Simulation summary

| Compound | Symmetry | System | Theory | Result |
|---|---|---|---|---|
| MnBeZn2O4 | I-42m | -0.8% uniaxial strain along [110] | CAM-B3LYP | mean atomic volume 11 Å³ per atom |
| Ba2PtAs2 | C2/m | - | r²SCAN+rVV10 | Ba 5d partial density of states at the Fermi level per eV per Ba atom 0.21; Pt 5d partial density of states at the Fermi level per eV per Pt atom 0.50; As 4s partial density of states at the Fermi level per eV per As atom 0.013; As 4p partial density of states at the Fermi level per eV per As atom 0.47 |
| CaScAlSiO6 | C2 | - | r2SCAN | √⟨u²⟩ per Cartesian component for Ca at 0 K 0.049 Å; √⟨u²⟩ per Cartesian component for Sc at 0 K 0.040 Å; √⟨u²⟩ per Cartesian component for Al at 0 K 0.043 Å; √⟨u²⟩ per Cartesian component for Si at 0 K 0.040 Å; √⟨u²⟩ per Cartesian component for O at 0 K 0.055 Å |
| NaLiFe2Si4O12 | C2 | - | r²SCAN+U | shear modulus 68 GPa; E-modulus 172 GPa |